First-principles data

1. Ga3Co2Mg [Cmcm]: r²SCAN convex hull distance ΔE_hull 42 meV/atom, cohesion energy 3.45 eV per atom, density of states at the Fermi level 0.51 per eV per atom, bare Sommerfeld coefficient 7.14 mJ/(mol K²), ρ_calc 6.35 g/cm3
2. Ir4Y3Ge13 [Pm-3n]: r²SCAN convex hull distance ΔE_hull 56 meV/atom, cohesion energy 5.07 eV per atom, density of states at the Fermi level 0.34 per eV per atom, bare Sommerfeld coefficient 16.2 mJ/(mol K²), ρ_calc 9.06 g/cm3, formation energy E_f calculated with spin–orbit coupling (SOC) -0.503 eV per atom